DFT results

PbSn4S5 (#139) was studied in PET-MAD-S 1.6 (machine-learned potential), where its volume of the conventional unit cell equals 503.8 Å³ and its number of atoms in the cell equals 20.

ZnBe2Se3 (#9) was studied in r2SCAN meta-GGA, where its volume of the unit cell equals 454.1 Å³ and its number of atoms in the cell equals 24.

Within HSE12, HfAuIn (#216) is found to have a cell volume (12 atoms) of 265.7 Å³.

Within r²SCAN+rVV10, BaAg2SnSeS3 (#1) is found to have a unit-cell volume of 203.8 Å³ and a number of atoms in the cell of 8.

Within r2SCAN meta-GGA, Ba2WO5 (#99) is found to have a volume of the conventional unit cell (Z = 1) of 142.6 Å³.

ordered Mg0.25Zn0.75O (#160) was studied in HSE06 hybrid DFT, where its volume of the conventional unit cell (hexagonal axes) equals 285.6 Å³, its number of atoms in the cell equals 24 and its volume per atom equals 11.90 Å³.

Within r²SCAN+D4, CuHgSCl (#10) is found to have a volume of the conventional unit cell of 351.8 Å³ and a number of formula units Z of 4.

Within r2SCAN meta-GGA, GePb2C2Sn (#156) is found to have a conventional cell volume of 131.8 Å³ and a number of formula units Z of 1.